Computed values

Compound	Symmetry	Functional	net moment m per formula unit [μ_B]
NaSiBO4	I-4	r2SCAN meta-GGA	0.00